First-principles data

crystal	symmetry	method	conventional cell volume [Å³]	number of formula units Z
PbB2Se4	I422	PBEsol	301.1	2
AlInY4	P-6m2	TM	161.5	1